Simulation summary

At the HSE06 + spin-orbit coupling level, the Cd0.875Hg0.125Te/CdS0.125Se0.125Te0.75 heterojunction, pseudomorphic on CdTe(001) shows a ΔEc (CdS0.125Se0.125Te0.75 relative to Cd0.875Hg0.125Te) of -0.042 eV, a ΔEv (Cd0.875Hg0.125Te relative to CdS0.125Se0.125Te0.75) of 0.095 eV, a calculated band gap of Cd0.875Hg0.125Te of 1.013 eV and a calculated band gap of CdS0.125Se0.125Te0.75 of 1.065 eV. According to PBEsol+U, Zn2Hg2SSe3 (P3m1) (+2.4% biaxial strain parallel to (0001), zero out-of-plane strain) has an energy relative to the unstrained structure of 10.03 meV/atom and a direction-averaged in-plane stress σip (positive for tension) of 2.753 GPa. According to r2SCAN+rVV10, Fm-3m NaBr(100) on I4/mmm Ba2SnO4(001) has a work per unit area to separate the interface into two free surfaces of 0.641 J m⁻², a shortest interatomic distance across the interface of 2.47 Å and an interface dipole of 2.07 eV. According to r2SCAN+rVV10, Cm2Cu2I (P-6m2) has a calculated energy gap including spin-orbit interaction of 0.00 eV. According to PBEsol, Ta3Nb (Cmcm) has an electronic density of states near the Fermi level (within about 0.2 eV) of 1.326 states/eV per atom. According to r2SCAN+rVV10, amorphous In31Sn27Ga23Zn19 oxide (remark: a learned potential made the glass) has a harmonic cV at 500 K of 0.472 J g⁻¹ K⁻¹ and a harmonic cV at 600 K of 0.487 J g⁻¹ K⁻¹. According to r²SCAN, Ti3Co on amorphous ZrO2 (remark: a learned potential made the glass; this method failed a lab check: effective work function on HfO₂) has a gate electrode EWF of 3.698 eV. According to r2SCAN+rVV10, KOs2O6 (Fd-3m) has a heat of formation of -1.33 eV atom⁻¹. According to r2SCAN+rVV10, a (2 1 0) slab of HoClF2 (Pnma) (remark: 4f levels left out) has a surface ionization potential (semilocal DFT) of 8.28 eV and a surface electron affinity (semilocal DFT) of 2.44 eV. According to r2SCAN+rVV10, K3Ag2CdCl9 (P-3m1) has a silver electric field gradient (Vzz) of -0.27 ×10²¹ V/m², an asymmetry parameter of the electric field gradient at Ag of 0.00, a cadmium electric field gradient (Vzz) of -0.56 ×10²¹ V/m² and an asymmetry parameter of the electric field gradient at Cd of 0.00. According to phonons alone in PBEsol, with the spins held in order, at 300 K, Fe13Co2 (C2/m) has a phonon-limited electron mean free path at 300 K of 13.7 nm and a phonon contribution to the electrical resistivity at 300 K of 8.41 μΩ cm. At the r²SCAN level, Ti2Ta4Ge3C3 (C2/c) shows an electronic DOS at the Fermi energy of 0.51 per eV per atom.